With r²SCAN+rVV10, we obtain for K2Nb3Tc3Te6 (P-6) a net spin moment of 0.00 μ_B/atom. With r²SCAN, we obtain for LaTiO2N (Imma) a ΔH_f of -2.95 eV/atom. With r²SCAN, we obtain for Mo2AsN (P-6m2, #187) an elastic stiffness coefficient c13 of 196.0 GPa, an elastic stiffness coefficient c33 of 528.0 GPa, an elastic stiffness coefficient c44 of 146.2 GPa, a ν (Hill average) of 0.276, an isotropic aggregate V_P of 6.944 km/s and a polycrystalline transverse sound velocity of 3.864 km/s. Calculations on BaZnAsF (P4/nmm, #129) with r²SCAN yield a crystal density of 5.74 g/cc, a decomposition energy (negative if stable) of -25 meV/atom and an E_coh of 3.92 eV/atom.